rhombohedral Ca4In2Ga in R-3m, rhombohedral
functional: r2SCAN
states at the Fermi level: 0.62 per eV per atom